DFT results

AgPtSr2 (space group No. 11) / DFT-r2SCAN / elastic constant (C44): 27.9 GPa / elastic constant (C55): 19.4 GPa / elastic constant (C66): 27.0 GPa / elastic constant (C15): 1.1 GPa / elastic constant (C25): -0.4 GPa / elastic constant (C35): 1.4 GPa
TiMg3BaN4 (space group No. 8), titanium vacancy, growth conditions giving the lowest defect formation energy / r²SCAN with HSE06 band edges (remark: further charges may be stable) / formation energy with Fermi level in mid gap: 5.08 eV
C49-TiSi2 contact on SiGe(001) / r²SCAN with HSE06 band edges (remark: this method failed a lab check: a barrier's change between two nitrides or other such compounds on Si or Ge) / electron barrier: 0.648 eV / hole barrier: 0.387 eV
C10H12N4O5Se (space group No. 1) / HISS / calculated smallest direct gap: 4.595 eV
CrV6Ge (space group No. 200), neutral vanadium vacancy, 32-atom supercell, referenced to the pure elements / DFT-r2SCAN / defect formation energy: 3.13 eV
B-terminated aluminium diboride-structured HfB2(0001)/Os(0001) interface / r²SCAN+rVV10 / work of separation: 5.25 J/m² / work of adhesion (at most twice the metal's surface energy): 5.25 J/m² / contact angle: 64 degrees / spacing: 1.92 Å
YSb3S6 (space group No. 11), valence-band holes / r²SCAN + SOC (remark: The undoped crystal's own electrons and holes change the coefficient by 10 μV/K or more up to 10¹⁸ per cm³ at 900 K, and the second set's often at heavier doping and lower temperature too. Those values hang on the gap, and on giving electrons and holes the same relaxation time. r2SCAN usually makes a gap too narrow. HSE06 gives these bands a gap of 1.49 eV) / Seebeck coefficient at 600 K (doping 1e+18 per cm³): 608 μV/K / Seebeck coefficient at 600 K (doping 1e+19 per cm³): 410 μV/K / Seebeck coefficient at 600 K (doping 1e+20 per cm³): 213 μV/K / Seebeck coefficient at 600 K (doping 1e+21 per cm³): 37 μV/K
BeZnGe2N4 (space group No. 82), at a temperature of 300 K / DFT-r2SCAN / median free path (heat carriers): 200 nm / median speed (heat carriers): 4.2 km/s / median lifetime (heat carriers): 42 ps
Cr2P2O7 (space group C2/m) / r²SCAN+U / bulk modulus: 97 GPa
AuRhLa2 (space group No. 166) / DFT-r2SCAN / unscreened plasma energy of free electrons: 3.68 eV / least unscreened plasma energy over polarisations: 3.43 eV / lowest plasmon: 11.04 eV / plasmonic quality −ε1/ε2 at 633 nm: 0.45 / sunlight absorbed by an opaque piece: 43 % / daylight through a 10 nm film: 30 %
Pd2CoRb2S4 (space group No. 69) / r²SCAN+rVV10 / Neel temperature: 9.2 K / mean field temperature: 14 K / Curie Weiss temperature: -12 K / magnon bandwidth: 7.4 meV / fastest magnon speed: 5.1 km/s / slowest magnon speed: 2.2 km/s
SnCuEr (space group No. 194), 119Sn Mössbauer spectrum / DFT-r2SCAN / isomer shift against CaSnO3 or SnO2 (Sn): 1.63 mm/s / quadrupole splitting (Sn): -0.33 mm/s / field gradient Vzz (Sn): 4.00 ×10²¹ V/m² / field gradient's asymmetry (Sn): 0.00
Fe2CaB6 (space group No. 71) / DFT-r2SCAN / electrons per atom (filled shells, Fe 3d): 6.7 / band centre from the Fermi level (filled shells, Fe 3d): -2.96 eV / electrons per atom (filled shells, B 2p): 2.6 / band centre from the Fermi level (filled shells, B 2p): -5.15 eV
LuMgNO (space group No. 51) / rev-vdW-DF2 / volume: 13.7 Å³/atom
BiAl7Si16O42(O2)3 (space group P1) / r²SCAN+rVV10 / volume: 12.1 Å³/atom
SnGaNi14 (space group No. 123) / DFT-r2SCAN / electrons per atom (filled shells, Sn 5s): 1.4 / band centre from the Fermi level (filled shells, Sn 5s): -8.99 eV / electrons per atom (filled shells, Sn 5p): 3.1 / band centre from the Fermi level (filled shells, Sn 5p): -4.80 eV